First-principles data

CdIn4Sb4S in I-4, (120)-oriented surface / r2SCAN+rVV10 / surface ionization potential (IP) 4.88 eV
Fe(SeO3)F in P2_1/c, (100)-oriented surface, O-terminated, with FeO beneath, from the bulk band edges / r2SCAN+U / surface ionization potential (IP) 7.76 eV